Computed values

Within r²SCAN+U+rVV10, Cr(SO4)2Br (C2/m) is found to have a V/N of 13.8 Å3/atom.